{"compound": "rock-salt PbTe", "method": "WC", "unit-cell volume (Z = 4) [Å³]": 271.5}
{"compound": "intermetallic TaAu", "space_group": "P4/mmm, tetragonal", "method": "MS2", "volume of the unit cell [Å³]": 34.01, "number of atoms in the cell": 2}
{"compound": "intermetallic PrAg4Zn", "space_group": "R3m, rhombohedral", "method": "r²SCAN", "unit cell volume (hexagonal axes, 18 atoms) [Å³]": 350.8}
{"compound": "scandium platinum tin germanide (Sc8Pt6SnGe)", "space_group": "Fmm2, orthorhombic", "method": "TM", "volume of the conventional unit cell [Å³]": 1209, "number of formula units Z": 4}
{"compound": "intermetallic CoAl2Sn2", "space_group": "C2/m, monoclinic", "method": "PBEsol", "volume of the unit cell (Z = 4) [Å³]": 373.7, "volume per atom [Å³]": 18.69}
{"compound": "C8H7BF4O2Si", "space_group": "P-1, triclinic", "method": "r²SCAN+rVV10", "unit-cell volume [Å³]": 503.7, "number of atoms in the cell": 46}
{"compound": "intermetallic Mg2PtAg", "space_group": "P4/mmm, tetragonal", "method": "PBEsol", "cell volume V [Å³]": 65.40, "number of atoms in the cell": 4}
{"compound": "intermetallic PdAuAl2", "space_group": "P4/mmm, tetragonal", "method": "PET-MAD-S 1.6 (machine-learned potential)", "volume of the conventional unit cell (4 atoms) [Å³]": 60.17}
{"compound": "Hf2ZrGeO8", "space_group": "C222", "method": "MACE-MPA-0 (machine-learned potential)", "unit cell volume (Z = 2) [Å³]": 324.7}
{"compound": "nickel indium antimonide (Ni2InSb)", "space_group": "P4/mmm, tetragonal", "method": "PBEsol", "cell volume [Å³]": 62.44, "number of atoms in the cell": 4}
{"compound": "ZrSiC2", "space_group": "P6_3mc, hexagonal", "method": "MS-PBEl", "unit cell volume (Z = 2) [Å³]": 107.8}
{"compound": "cubic Na2S", "method": "LDA", "unit cell volume (Z = 4) [Å³]": 261.8, "volume per atom [Å³]": 21.82}
{"compound": "intermetallic Ta4Hf5", "space_group": "P-3m1, trigonal", "method": "r²SCAN", "cell volume (Z = 1) [Å³]": 182.6}
{"compound": "titanium tantalum carbide (Ti2TaC)", "space_group": "P6_3/mmc, hexagonal", "method": "r²SCAN", "unit cell volume [Å³]": 114.3, "number of atoms in the cell": 8}
{"compound": "intermetallic Ti2Ta4Al7", "space_group": "R-3m, rhombohedral", "method": "r²SCAN", "conventional cell volume (hexagonal axes) [Å³]": 631.8, "number of formula units Z": 3}
{"compound": "intermetallic V2MoNi", "space_group": "P4/mmm, tetragonal", "method": "PBEsol", "cell volume V [Å³]": 51.52, "number of formula units Z": 1, "volume per atom [Å³]": 12.88}
{"compound": "barium zinc niobium oxide (Ba3ZnNb2O9)", "space_group": "P-3m1, trigonal", "method": "r²SCAN", "cell volume (Z = 1) [Å³]": 206.4, "volume per atom [Å³]": 13.76}
{"compound": "intermetallic Mo8Ga41", "space_group": "R-3, rhombohedral", "method": "r²SCAN", "conventional cell volume (hexagonal axes, 147 atoms) [Å³]": 2542, "volume per atom [Å³]": 17.29}
{"compound": "vanadium rhodium antimonide (VRhSb)", "space_group": "F-43m, cubic", "method": "LDA", "cell volume V (Z = 4) [Å³]": 211.5}
{"compound": "BSe", "space_group": "Fmm2, orthorhombic", "method": "PET-MAD-S 1.6+D3(BJ) (machine-learned potential)", "cell volume V [Å³]": 256.1, "number of atoms in the cell": 16, "volume per atom [Å³]": 16.00}
{"compound": "intermetallic Cr2Ru3Sn", "space_group": "P4/mmm, tetragonal", "method": "WC", "remark": "doubtful", "cell volume [Å³]": 83.59, "number of formula units Z": 1}
{"compound": "copper gallium sulfide (CuGaS2)", "space_group": "P6_3/mmc, hexagonal", "method": "PBEsol", "cell volume [Å³]": 151.7, "number of atoms in the cell": 8}
{"compound": "Mn6LaSiO12", "space_group": "R-3, rhombohedral", "method": "r²SCAN", "volume of the conventional unit cell (hexagonal axes, 60 atoms) [Å³]": 609.0, "volume per atom [Å³]": 10.15}
{"compound": "SbS2", "space_group": "C2/m, monoclinic", "method": "HSE06+D3", "volume of the unit cell [Å³]": 581.5, "number of formula units Z": 8}
{"compound": "barium calcium manganese oxide (BaCaMnO4)", "space_group": "I4mm, tetragonal", "method": "HSE06", "cell volume [Å³]": 184.9, "number of formula units Z": 2}
{"compound": "sodium lutetium ruthenium hydride (NaLuRuH6)", "space_group": "F-43m, cubic", "method": "r²SCAN", "volume of the conventional unit cell [Å³]": 326.3, "number of formula units Z": 4, "volume per atom [Å³]": 9.063}
{"compound": "potassium sodium niobium oxide (KNaNb2O6)", "space_group": "Pmm2, orthorhombic", "method": "PBEsol", "conventional cell volume [Å³]": 125.8, "number of atoms in the cell": 10, "volume per atom [Å³]": 12.58}
{"compound": "zinc oxide (ZnO)", "method": "PBEsol", "unit cell volume [Å³]": 47.43, "number of formula units Z": 2, "volume per atom [Å³]": 11.86}
{"compound": "yttrium platinum silicide (Y2Pt5Si2)", "space_group": "P4/mmm, tetragonal", "method": "HSE06", "unit cell volume (Z = 1) [Å³]": 153.3}
{"compound": "K2Mg2W2O9", "space_group": "P321", "method": "r²SCAN+rVV10", "volume of the unit cell (15 atoms) [Å³]": 199.7}
{"compound": "Ga2In6Te5SeS2", "space_group": "Cm, monoclinic", "method": "MACE-MPA-0+D3(BJ) (machine-learned potential)", "unit-cell volume [Å³]": 995.4, "number of formula units Z": 2, "volume per atom [Å³]": 31.11}
{"compound": "Lu4SiSe3", "space_group": "I4/mmm, tetragonal", "method": "PBEsol", "unit cell volume [Å³]": 347.1, "number of formula units Z": 2}